tetragonal ZrCrN2 [P4/mmm] by PBEsol -> conventional cell volume 41.98 Å³, number of atoms in the cell 4
CaNbO3 [R3c] by PBEsol -> unit-cell volume (hexagonal axes, Z = 6) 368.3 Å³, volume per atom 12.28 Å³
tetragonal Rh5Ni [P4/mmm] by MACE-MPA-0 (machine-learned potential) -> volume of the conventional unit cell 82.30 Å³, number of formula units Z 1, volume per atom 13.72 Å³
Ta2O5 [Pmm2] by PET-OMAD-S+D3(BJ) (machine-learned potential) -> volume of the conventional unit cell 171.2 Å³, number of formula units Z 2
cubic PtSb2 [Fm-3m] by HSE06 -> unit cell volume (12 atoms) 284.1 Å³
R-Nb2O5 by r2SCAN+rVV10 -> unit cell volume 194.9 Å³, number of atoms in the cell 14
tetragonal ordered In0.5Al0.5P [P-4m2] by GFN1-xTB (tight binding) -> unit cell volume (4 atoms) 95.01 Å³
monoclinic Cs2SiS3 [C2/m] by r²SCAN -> unit cell volume (Z = 4) 809.7 Å³, volume per atom 33.74 Å³